First-principles data

- CsPmGeBr6 (space group #149): HSE06 hybrid DFT (remark: 4f levels left out) theoretical direct band gap 4.28 eV
- sodium mercury manganese bromide Na2HgMnBr6 (space group #146): r2SCAN+U+rVV10 heat of formation -1.2 eV per atom